Rh0.125Sn0.875S (Pnma, #62), chemically disordered alloy by r2SCAN+rVV10 (remark: The cell didn't keep the structure that is given, since its atoms moved up to 1.4 Å from their sites, so its values are those of a distorted form) => avg. interatomic distance for bonded Sn–S pairs 2.63 Å, avg. interatomic distance for bonded Rh–S pairs 2.40 Å